r2SCAN with HSE06 band edges run on tetragonal AlN in P4_2/mnm, carbon-on-nitrogen substitution (C_N), Δμ at the growth limit of lowest defect ΔH_f (remark: further charges may be stable) finished: defect formation energy ΔH_D,q (q = 0, E_F = E_V) = 2.14 eV, defect formation energy ΔH_D,q (q = -1, E_F = E_V) = 4.17 eV
GGA-PBEsol run on tetragonal Mn2FeAl3 in P4/mmm finished: softest optical mode frequency at q = 0 (negative if unstable) = 167.8 1/cm
r2SCAN+rVV10 run on CdF2 (111)–CuAu (101) interface (remark: this method failed a lab check: a work of adhesion's change between two substrates) finished: work of separation W_sep = 0.73 J/m^2, work of adhesion W_ad (at most 2γ_metal) = 0.73 J/m^2, equilibrium contact angle = 119 °
r2SCAN+rVV10 run on silicon calcium oxynitride glass (Ca/(Si+Ca) = 0.17, N/(N+O) = 0.05) (remark: a learned potential made the glass) finished: Cahill minimum lattice thermal conductivity at 300 K = 1.1 W/mK, Cahill–Pohl κ_min(T → ∞) = 1.2 W/mK, longitudinal sound speed c_L = 5.96 km s⁻¹, transverse sound velocity = 3.45 km s⁻¹
r²SCAN run on SrCaSi in P4/nmm finished: formation energy per atom = -0.5 eV per atom
GGA-PBEsol run on orthorhombic TaVGe2Si2 in Amm2 (remark: without LO-TO splitting) finished: maximum zone-center phonon frequency (no LO-TO splitting) = 331 1/cm
SCAN+rVV10 run on NiAl2O4 in Fd-3m, Sn substituting for Al, 1 in 16 (remark: doubtful: the cells may be in different spin or electronic states, so their differences needn't come from the stated change) finished: DOS near E_F (about ±0.4 eV) = 0.165 states/eV per atom, maximum site-projected spin moment = 1.678 μ_B
r2SCAN+rVV10 run on tetragonal NpTe2 in P4/nmm, recoil-free γ-ray resonance absorption by neptunium-237 finished: δ(Np) relative to NpAl2 = 29 mm/s
r²SCAN run on rhombohedral Rb2ScTe3O12 in R-3m finished: DOS at the Fermi level (SOC included) = 0.30 per eV per atom
r2SCAN+rVV10 run on tetragonal LiZnPSe4 in I-4 finished: electron effective mass = 1.00 m_0
HSE06 + SOC run on tetragonal BaSrF4 in I4_1/amd, valence-band holes (remark: The holes are so heavy that they may hop rather than move in bands, which the calculation assumes) finished: maximum S²σ/τ at 300 K = 20 ×10¹⁰ W/(m K² s), maximum S²σ/τ at 600 K = 19 ×10¹⁰ W/(m K² s), maximum S²σ/τ at 900 K = 18 ×10¹⁰ W/(m K² s)
r²SCAN run on cubic CdSc3N in Pm-3m (remark: without LO-TO splitting) finished: maximum zone-center phonon frequency (no LO-TO splitting) = 435 1/cm
r2SCAN+rVV10 with HSE06 band edges run on R-3m PtTe(0001) on R-3m YOF(0001) (remark: this method failed a lab check: a barrier's change between two metals on one substrate) finished: electron Schottky barrier = 3.96 eV, hole Schottky barrier = 2.70 eV
HSE06 + SOC run on triclinic Sr3Al4O9 in P-1, conduction electrons finished: Seebeck coefficient S at T = 300 K and doping concentration 1e+18 cm⁻³ = -385 μV/K, Seebeck coefficient S at T = 300 K and doping concentration 1e+19 cm⁻³ = -196 μV/K, Seebeck coefficient S at T = 300 K and doping concentration 1e+20 cm⁻³ = -59 μV/K
r2SCAN+rVV10 run on monoclinic TlIn2GaBr4 in P2/m finished: energy above the hull (EAH) = 111 meV/atom, cohesive energy E_c = 2.75 eV per atom, volumetric mass density = 5.02 g/cm^3, ΔH_f (incl. SOC) = -0.646 eV per atom
r²SCAN run on tetragonal Y2FeCoSi2 in P-4m2 finished: absorption cross section per unit volume of a small sphere in water from 400 to 700 nm = 20 μm²/μm³, absorption cross section per unit volume of a small sphere in water from 700 to 1350 nm = 7.1 μm²/μm³
r²SCAN run on rhombohedral Sr2Cu5Au12 in R-3m finished: imaginary part of the interband dielectric function at 3 eV = 8.7, imaginary part of the interband dielectric function at 5 eV = 4.4
r²SCAN run on monoclinic Rb2PbP2O7 in C2/c finished: main component V_zz of the EFG tensor at P = 6.44 ×10²¹ V/m², asymmetry parameter of the electric field gradient at P = 0.11
GGA-PBEsol run on orthorhombic Ti3Pb in Cmcm finished: transverse elastic wave velocity in the polycrystal = 2.020 km s⁻¹, θ_D from elastic constants = 259.2 K
r²SCAN run on monoclinic Ta2O3(TeO3)2 in P2_1/c finished: elastic stiffness constant C44 = 46.0 GPa, elastic stiffness constant C55 = 47.2 GPa, elastic stiffness constant C66 = 28.5 GPa, elastic stiffness constant C15 = -9.5 GPa, elastic stiffness constant C25 = -9.0 GPa, elastic stiffness constant C35 = -6.0 GPa
r2SCAN+U+rVV10 run on monoclinic Cu3(SeO3)2Br2 in C2/m finished: average volume per atom = 16 Å³ per atom
r2SCAN shifted to the HSE06 gap run on trigonal ZnSiTeO6 in P-31c finished: refractive index at 589 nm (E ⊥ c) = 1.94, index of refraction for c-polarized light (589 nm) = 1.84
r2SCAN+rVV10 and r2SCAN run on AgAlSnTe4 in I-4 finished: elastic stiffness constant C16 = -1.0 GPa
r2SCAN+rVV10 run on SnTeSe4 in C2/m finished: computed band gap of the monolayer = 0.56 eV, computed minimum vertical band gap of the free-standing layer = 0.99 eV, computed monolayer band gap with spin-orbit coupling = 0.57 eV